Computed values

We ran r2SCAN+rVV10 on rhombohedral PtSe2 (R-3m) and found that its average volume of platinum atoms by Bader partitioning is 17.6 Å3 and its average volume of selenium atoms by Bader partitioning is 25.2 Å3.

We ran a dielectric-dependent hybrid + SOC on the junction between KNbO3 and LaLu0.25Sc0.75O3, (001) orientation, at the in-plane lattice constant of KNbO3 (remark: this method failed a lab check: barrier for electrons) and found that its conduction band discontinuity ΔE_c (positive if higher in LaLu0.25Sc0.75O3) is 3.381 eV.

When the (11-22) surface of SrAgGa (P-6m2) (ending in half a plane of SrAgGa over SrAgGa) is calculated with r2SCAN, the vacuum work function is 2.89 eV.

When TiMnCo6 (P4/mmm) (+1.5% biaxial strain in the (001) plane, other dimensions held) is calculated with r2SCAN (remark: doubtful), the net magnetic moment μ is 1.48 μ_B/atom.

We ran r2SCAN on monoclinic InVO2(SeO3)2 (Pm) and found that its maximum electronic contribution to the Pockels coefficient is 2.77 pm/V.

We ran r2SCAN on hexagonal SmCuAl (P-62m) and found that its shear modulus is 38.1 GPa, its modulus of elasticity in tension is 98.9 GPa, its lateral contraction ratio ν is 0.30, its crystal density is 6.74 g/cm^3, its bulk modulus is 81.5 GPa and its universal anisotropic index is 0.64.

When C11H21O2P (P-1) is calculated with r2SCAN+rVV10, the elastic modulus c11 is 14.7 GPa, the elastic modulus c12 is 6.0 GPa, the elastic modulus c13 is 7.1 GPa, the elastic modulus c22 is 23.9 GPa, the elastic modulus c23 is 6.9 GPa and the elastic modulus c33 is 21.0 GPa.

When Bi substituting for Ge in CaTiGeO5 (C2/c) (1 in 4) is calculated with PBEsol, the total magnetization of the cell is 0.999 μ_B and the largest local magnetic moment (spin contribution) is 0.237 μ_B.

We ran r2SCAN+rVV10 on a (001) slab of orthorhombic BaMgS2 (Pnma) and found that its surface energy γ is 0.70 J/m^2.

We ran r2SCAN on orthorhombic Y2OSe2 (Pnma) and found that its EFG V_zz (O) is -0.82 ×10²¹ V/m², its quadrupole asymmetry parameter for oxygen is 0.16, its size of the O NMR quadrupolar coupling C_Q is 0.508 MHz and its highest O NQR frequency is 0.152 MHz.

When a configurationally random alloy of Al0.631In0.369P (F-43m) is calculated with HSE06, the calculated band gap in the presence of spin-orbit coupling is 2.28 eV, the lowest direct bandgap E_g^dir at the computed k-points is 2.98 eV and the calculated bandgap bowing coefficient b is 0.09 eV.

We ran r2SCAN+U on orthorhombic Co2GeO5 (Pnma) and found that its calculated VBM–CBM gap is 1.37 eV.